First-principles data

- LaCoAl4Si2 (space group P4/mmm): r2SCAN meta-GGA E_form -0.49 eV per atom
- AlCaAsO (space group P6_3mc, hexagonal), at 300 K: r2SCAN meta-GGA single-grain lattice thermal conductivity κl (a axis, 100 nm grain) 7.2 W/(m K), phonon thermal conductivity in the b direction inside one 100 nm grain 7.2 W/(m K), intragrain lattice thermal conductivity along c for a grain size of 100 nm 4.1 W/(m K)
- La3Ir3Ga2 (space group Cmcm): r2SCAN meta-GGA occupation n_4s per Ga atom 1.1, band center ε_4s − EF of occupied Ga states -6.81 eV, occupation n_4p per Ga atom 1.9, band center ε_4p − EF of occupied Ga states -3.20 eV
- Ti2CaO5 (space group Pmmn, orthorhombic), conduction-band electrons: r2SCAN + spin-orbit coupling thermopower S with 1e+18 carriers/cm³ at 900 K -712 μV/K, thermopower S with 1e+19 carriers/cm³ at 900 K -514 μV/K, thermopower S with 1e+20 carriers/cm³ at 900 K -316 μV/K, thermopower S with 1e+21 carriers/cm³ at 900 K -125 μV/K
- ordered SrSe0.25S0.75 (space group C2/m, monoclinic), S on the Se site, in the growth that favours it most: r2SCAN+rVV10 with HSE06 band edges E_form (EF at midgap) -0.01 eV
- AuIrLaGe2 (space group P4/nmm, tetragonal): r2SCAN meta-GGA small-sphere absorption in water over the 400–700 nm range 20 μm²/μm³, small-sphere absorption in water over the 700–1350 nm range 6.7 μm²/μm³
- AgTaO3 (silver tantalate) (space group Pnma, orthorhombic), at 300 K: r2SCAN meta-GGA median phonon mean free path for heat conduction 3.1 nm, median group velocity of heat-carrying phonons 3.0 km/s, thermal-conductivity-weighted median phonon lifetime 1.0 ps
- Cs6SnCl8 (space group R-3): r2SCAN+rVV10 shifted to the HSE06 gap ordinary-ray index of refraction at a wavelength of 589 nm 1.75, c-axis refractive index at 589 nm 1.74
- Rh6La2GeB (space group Pmmn, orthorhombic): r2SCAN meta-GGA lightness in the CIE L*a*b* color space 78, CIELAB a* 1, CIE 1976 b* coordinate 2, C* 2
- NiHgSe2 (space group I4/mcm, tetragonal): r2SCAN+rVV10 net magnetic moment μ 0.00 μ_B/atom
- GaZn2O2N (space group Cmc2_1, orthorhombic), hole transport: HSE06 + spin-orbit coupling thermopower S with 1e+18 carriers/cm³ at 600 K 736 μV/K, thermopower S with 1e+19 carriers/cm³ at 600 K 538 μV/K, thermopower S with 1e+20 carriers/cm³ at 600 K 343 μV/K, thermopower S with 1e+21 carriers/cm³ at 600 K 171 μV/K
- MgTiO3 (0001) (R-3)/Ga2O3 (0001) (R-3c) stack: r2SCAN+rVV10 ideal work of separation 2.81 J/m^2, shortest film–substrate distance 2.07 angstrom, interfacial dipole shift -2.11 eV